According to DFT (r2SCAN), Dy5(BO3)2F9 (C2/c, no. 15) has an average partial charge on dysprosium by Bader partitioning of 2.35 e, an average partial charge on boron by Bader partitioning of 2.42 e, an average partial charge on oxygen by Bader partitioning of -1.55 e and an average partial charge on fluorine by Bader partitioning of -0.81 e.
At the DFT (r2SCAN) level, ScNbRh2Bi2 (Pmn21, no. 31) shows an average partial charge on scandium by Bader partitioning of 1.57 e, an average partial charge on niobium by Bader partitioning of 1.29 e, an average partial charge on rhodium by Bader partitioning of -1.20 e and an average partial charge on bismuth by Bader partitioning of -0.22 e.
According to r²SCAN+rVV10, V2O5 (divanadium pentoxide) (C2/m, no. 12) has an average partial charge on vanadium by Bader partitioning of 2.32 e and an average partial charge on oxygen by Bader partitioning of -0.93 e.
According to r²SCAN+rVV10, Y4GeTe4 (C2/m, no. 12) has an average partial charge on yttrium by Bader partitioning of 1.80 e, an average partial charge on germanium by Bader partitioning of -2.11 e and an average partial charge on tellurium by Bader partitioning of -1.27 e.
At the r²SCAN+U level, Na3Ce2(CO3)4F (P63/mmc, no. 194) shows an average partial charge on sodium by Bader partitioning of 0.90 e, an average partial charge on cerium by Bader partitioning of 2.29 e, an average partial charge on carbon by Bader partitioning of 2.36 e, an average partial charge on oxygen by Bader partitioning of -1.33 e and an average partial charge on fluorine by Bader partitioning of -0.81 e.
According to DFT (r2SCAN), Ca2AuZn4Ge3 (P-4m2, no. 115) has an average partial charge on calcium by Bader partitioning of 1.42 e, an average partial charge on gold by Bader partitioning of -0.96 e, an average partial charge on zinc by Bader partitioning of 0.11 e and an average partial charge on germanium by Bader partitioning of -0.78 e.
At the r²SCAN+U level, Mn2PaF11 (C2/c, no. 15) shows an average partial charge on manganese by Bader partitioning of 2.07 e, an average partial charge on protactinium by Bader partitioning of 3.35 e and an average partial charge on fluorine by Bader partitioning of -0.68 e.
According to DFT (r2SCAN), SrYbAl3O7 (Cmm2, no. 35) has an average partial charge on strontium by Bader partitioning of 1.65 e, an average partial charge on ytterbium by Bader partitioning of 2.21 e, an average partial charge on aluminum by Bader partitioning of 2.55 e and an average partial charge on oxygen by Bader partitioning of -1.65 e.
According to r²SCAN+U, MnScO3 (P21/c) has an average partial charge on manganese by Bader partitioning of 1.82 e, an average partial charge on scandium by Bader partitioning of 2.10 e and an average partial charge on oxygen by Bader partitioning of -1.31 e.
According to DFT (r2SCAN), LuCu6O8I (Fm-3m, no. 225) has an average partial charge on lutetium by Bader partitioning of 2.25 e, an average partial charge on copper by Bader partitioning of 1.18 e, an average partial charge on iodine by Bader partitioning of -0.57 e and an average partial charge on oxygen by Bader partitioning of -1.10 e.
According to DFT (r2SCAN), Zr3IrZn2 (P-3m1, no. 164) has an average partial charge on zirconium by Bader partitioning of 1.38 e, an average partial charge on iridium by Bader partitioning of -2.40 e and an average partial charge on zinc by Bader partitioning of -0.87 e.
At the DFT (r2SCAN) level, Pd2TeO6 (P42/mnm, no. 136) shows an average partial charge on palladium by Bader partitioning of 1.41 e, an average partial charge on tellurium by Bader partitioning of 3.11 e and an average partial charge on oxygen by Bader partitioning of -0.99 e.
According to DFT (r2SCAN), K3Er(SO4)3 (Pc, no. 7) has an average partial charge on potassium by Bader partitioning of 0.90 e, an average partial charge on erbium by Bader partitioning of 2.33 e, an average partial charge on sulfur by Bader partitioning of 4.08 e and an average partial charge on oxygen by Bader partitioning of -1.44 e.
According to r²SCAN+U+rVV10, KCo2ScCl8 (C2/m) has an average partial charge on potassium by Bader partitioning of 0.89 e, an average partial charge on cobalt by Bader partitioning of 1.24 e, an average partial charge on scandium by Bader partitioning of 2.02 e and an average partial charge on chlorine by Bader partitioning of -0.67 e.
According to r²SCAN+rVV10, NaHI2 (Pnma) has an average partial charge on sodium by Bader partitioning of 0.86 e, an average partial charge on hydrogen by Bader partitioning of 0.12 e and an average partial charge on iodine by Bader partitioning of -0.49 e.
According to DFT (r2SCAN), V4GeSiC2 (P-6m2, no. 187) has an average partial charge on vanadium by Bader partitioning of 1.26 e, an average partial charge on germanium by Bader partitioning of -0.78 e, an average partial charge on silicon by Bader partitioning of -0.78 e and an average partial charge on carbon by Bader partitioning of -1.74 e.
At the DFT (r2SCAN) level, MgRuGe4 (I4/mcm, no. 140) shows an average partial charge on magnesium by Bader partitioning of 1.61 e, an average partial charge on ruthenium by Bader partitioning of -0.82 e and an average partial charge on germanium by Bader partitioning of -0.20 e.
At the DFT (r2SCAN) level, Zr2PtCu (P21/m) shows an average partial charge on zirconium by Bader partitioning of 1.61 e, an average partial charge on platinum by Bader partitioning of -2.20 e and an average partial charge on copper by Bader partitioning of -1.02 e.
At the DFT (r2SCAN) level, Ti4IrZn (C2/m) shows an average partial charge on iridium by Bader partitioning of -2.09 e and an average partial charge on zinc by Bader partitioning of -0.96 e.
At the DFT (r2SCAN) level, Ba3La2UN6 (C2/m) shows an average partial charge on barium by Bader partitioning of 1.32 e, an average partial charge on lanthanum by Bader partitioning of 1.85 e, an average partial charge on uranium by Bader partitioning of 2.46 e and an average partial charge on nitrogen by Bader partitioning of -1.69 e.
At the DFT (r2SCAN) level, LaScGe3 (P63/mmc, no. 194) shows an average partial charge on lanthanum by Bader partitioning of 1.57 e, an average partial charge on scandium by Bader partitioning of 1.43 e and an average partial charge on germanium by Bader partitioning of -1.00 e.
At the DFT (r2SCAN) level, HfNb3Zn8 (P3m1) shows an average partial charge on hafnium by Bader partitioning of 1.27 e, an average partial charge on niobium by Bader partitioning of 0.63 e and an average partial charge on zinc by Bader partitioning of -0.39 e.
According to r²SCAN+rVV10, C12H12N8NiO (P-1, no. 2) has an average partial charge on nickel by Bader partitioning of 1.01 e, an average partial charge on carbon by Bader partitioning of 0.46 e, an average partial charge on oxygen by Bader partitioning of -1.29 e, an average partial charge on nitrogen by Bader partitioning of -0.98 e and an average partial charge on hydrogen by Bader partitioning of 0.22 e.
At the DFT (r2SCAN) level, Hf3IrCu2 (P-3m1, no. 164) shows an average partial charge on hafnium by Bader partitioning of 1.51 e, an average partial charge on iridium by Bader partitioning of -2.53 e and an average partial charge on copper by Bader partitioning of -1.00 e.